Crystal; Space group; Method; Result
AlSc₄N₅; R3̄m; PET-OMat-S (machine-learned potential); "conventional cell volume (hexagonal axes, 30 atoms) 327.5 Å³; volume per atom 10.92 Å³"
NbNiSi; Pnma; PBEsol; "unit cell volume 158.7 Å³; number of atoms in the cell 12"